According to GGA-PBE, rhombohedral Fe7Nb4Ti2 (R-3m, #166) has a unit cell volume (hexagonal axes, Z = 3) of 540.5 Å³ and a volume per atom of 13.86 Å³.
At the GGA-PBEsol level, BaPt2Al2 (I4/mmm) shows a unit cell volume (Z = 2) of 206.7 Å³ and a volume per atom of 20.67 Å³.
According to HSE06, orthorhombic MnSr2O3 (Immm, #71) has a conventional cell volume (Z = 2) of 178.0 Å³.
According to GGA-PBE, hexagonal IrLi2Si3 (P6_3/mmc, #194) has a unit cell volume of 172.2 Å³, a number of atoms in the cell of 12 and a volume per atom of 14.35 Å³.
At the rev-vdW-DF2 level, rhombohedral Ni3Mg2As (R-3m, #166) shows a volume of the conventional unit cell (hexagonal axes) of 245.7 Å³ and a number of formula units Z of 3.
According to r²SCAN, ferroelectric colemanite (CaB3O4(OH)3·H2O) has a unit cell volume (Z = 4) of 555.6 Å³.
According to GGA-PBEsol, trigonal VZnInF6 (P312, #149) has a cell volume V (9 atoms) of 143.5 Å³.
According to r²SCAN, tetragonal Mg2LaH7 (P4_12_12, #92) has a volume of the unit cell (Z = 4) of 382.8 Å³.
At the LDA level, monoclinic CdZnBe2O4 (Pm, #6) shows a conventional cell volume of 75.66 Å³, a number of formula units Z of 1 and a volume per atom of 9.458 Å³.
At the MS-PBEl level, WMoC2 (P-6) shows a unit cell volume (12 atoms) of 133.0 Å³.
At the GGA-PBEsol level, ScHfCu (I4mm) shows a unit cell volume (Z = 2) of 110.1 Å³ and a volume per atom of 18.35 Å³.
According to GGA-PBEsol, tetragonal AlNi2 (I4/mmm, #139) has a conventional cell volume (Z = 2) of 67.36 Å³ and a volume per atom of 11.23 Å³.
According to SevenNet-l3i5 (machine-learned potential), Hf2MnAs2 (Cm) has a cell volume V (Z = 4) of 351.8 Å³ and a volume per atom of 17.59 Å³.
At the AM05 level, rhombohedral Y2CdSiO6 (R-3, #148) shows a cell volume (hexagonal axes) of 351.4 Å³ and a number of atoms in the cell of 30.
According to r²SCAN+rVV10, orthorhombic VMgO3 (Cmcm, #63) has a volume of the conventional unit cell of 275.5 Å³ and a number of formula units Z of 4.
According to SevenNet-0 (machine-learned potential), tetragonal BiAu3Se4 (I-42m, #121) (remark: doubtful: it relaxed to a cell whose proportions differ from the given one's by over 8%) has a unit cell volume (Z = 2) of 455.0 Å³.
At the LDA level, gray tin (Sn) shows a volume of the conventional unit cell of 270.2 Å³ and a number of atoms in the cell of 8.
According to HSE06, rhombohedral Sn6TlZn7K3Sb10 (R3c, #161) has a cell volume (hexagonal axes) of 4991 Å³ and a number of atoms in the cell of 162.
At the HSE06 level, monoclinic Sn2ReZrS8 (C2/m, #12) shows a unit cell volume (Z = 2) of 557.5 Å³.
According to HSE06, monoclinic Si3AsP2 (C2/m, #12) has a unit-cell volume of 580.8 Å³ and a number of formula units Z of 4.
According to optB88-vdW, trigonal In3NAs2 (P3m1, #156) has a volume of the conventional unit cell (6 atoms) of 150.9 Å³.
According to r²SCAN, monoclinic Fe12Tb2P7 (Pm, #6) has a volume of the unit cell of 270.1 Å³ and a number of atoms in the cell of 21.
According to PET-MAD-S 1.6 (machine-learned potential), SrPtZn2Ga (Imm2) has a unit cell volume (10 atoms) of 201.8 Å³.
According to r²SCAN+U, GaV2O4 (I41/amd) has a cell volume V of 294.0 Å³, a number of formula units Z of 4 and a volume per atom of 10.50 Å³.
At the r²SCAN level, triclinic Mo2WN6 (P1, #1) shows a conventional cell volume of 1026 Å³ and a number of atoms in the cell of 72.
At the HSE06 level, tetragonal GaInZnS4 (I-4, #82) shows a cell volume V (Z = 2) of 317.5 Å³.
At the WC level, hexagonal Au3Pd (P-6m2, #187) shows a volume of the unit cell (4 atoms) of 67.02 Å³ and a volume per atom of 16.75 Å³.
At the r²SCAN level, orthorhombic Al3Ru4W (Cmmm, #65) shows a cell volume of 438.3 Å³ and a number of formula units Z of 4.
At the GGA-PBE level, B2 RhY shows a unit cell volume (2 atoms) of 40.43 Å³.
According to GFN1-xTB (tight binding), trigonal Nb2W2SSe7 (P3m1, #156) (remark: doubtful: it relaxed to a cell whose proportions differ from the given one's by over 8%) has a volume of the unit cell of 216.6 Å³ and a number of formula units Z of 1.
At the PET-OMat-S (machine-learned potential) level, tetragonal Zn2PS4 (I-42m, #121) shows a cell volume (Z = 2) of 296.8 Å³.
At the r²SCAN+D4 level, trigonal Zn3CdS3Te (P3m1, #156) shows a conventional cell volume (8 atoms) of 181.5 Å³.